1. rhombohedral titanium(I) fluoride (R-3m): r2SCAN+rVV10 unit-cell volume (hexagonal axes) 155.3 Å³, number of atoms in the cell 12
2. ScAuO2 (P63/mmc): HSE volume of the unit cell (8 atoms) 110.6 Å³
3. orthorhombic NbNiSi (niobium nickel silicide) (Pnma): r²SCAN cell volume V (12 atoms) 160.7 Å³
4. orthorhombic InAl2As3 (indium aluminum arsenide) (Imm2): r²SCAN unit cell volume 294.5 Å³, number of formula units Z 2
5. Rb4CdP2 (R-3m): GGA-PBEsol cell volume V (hexagonal axes, 21 atoms) 821.5 Å³, volume per atom 39.12 Å³
6. tetragonal GePb3 (I-42d): LAK unit cell volume 641.8 Å³, number of formula units Z 4, volume per atom 40.11 Å³
7. SnGe4Si (P3m1): PET-MAD-S 1.6 (machine-learned potential) volume of the conventional unit cell 146.4 Å³, number of atoms in the cell 6
8. chalcopyrite zinc tin nitride: PBEsol+SOC unit cell volume (16 atoms) 214.2 Å³
9. PdPtNiTe6 (P312): GGA-PBEsol unit cell volume 211.2 Å³, number of atoms in the cell 9
10. MgPd4Ga3 (R-3m): r²SCAN unit cell volume (hexagonal axes) 354.0 Å³, number of atoms in the cell 24
11. monoclinic Li-Cd compound Li4Cd (C2/m): r²SCAN conventional cell volume (Z = 2) 187.1 Å³
12. tetragonal aluminium monoxycarbide (I-42d): SCAN+rVV10 unit-cell volume (Z = 4) 177.1 Å³, volume per atom 11.07 Å³
13. AlB4Sb5 (R3m): PET-OMat-S (machine-learned potential) unit-cell volume (hexagonal axes, 30 atoms) 609.4 Å³
14. orthorhombic BiSF (Pnma): r2SCAN+rVV10 cell volume 227.2 Å³, number of formula units Z 4, volume per atom 18.93 Å³
15. NaNbO3 (R3m): GGA-PBEsol unit-cell volume (hexagonal axes) 185.2 Å³, number of atoms in the cell 15
16. triclinic Ni3(SeO3)3·H2O (P-1): r2SCAN+U conventional cell volume (Z = 2) 442.4 Å³, volume per atom 12.29 Å³
17. monoclinic Lu4In2O9 (lutetium indium oxide) (C2/m): HSE unit-cell volume (Z = 2) 381.3 Å³, volume per atom 12.71 Å³
18. tetragonal W-Mo-Ru compound WMoRu2 (P4/mmm): SOGGA unit-cell volume 57.41 Å³, number of formula units Z 1
19. monoclinic K3TaNb2O9 (potassium tantalum niobium oxide) (Cm): GGA-PBEsol volume of the unit cell 383.3 Å³, number of formula units Z 2
20. Sb5O7I (P21/c): LDA cell volume 912.6 Å³, number of formula units Z 4
21. tetragonal Mg-Y-Lu compound Mg3Y2Lu (P4/mmm): MACE-MPA-0 (machine-learned potential) unit cell volume 162.2 Å³, number of formula units Z 1
22. Ga2ScAlO6 (R-3): GGA-PBEsol volume of the conventional unit cell (hexagonal axes) 308.0 Å³, number of atoms in the cell 30
23. monoclinic Ni-Cu-Au compound Ni2CuAu5 (P2/m): LDA unit-cell volume (Z = 1) 115.4 Å³, volume per atom 14.43 Å³
24. tetragonal Li2BaSnO4 (lithium barium tin oxide) (I-42m): MACE-MPA-0 (machine-learned potential) cell volume 232.2 Å³, number of formula units Z 2, volume per atom 14.51 Å³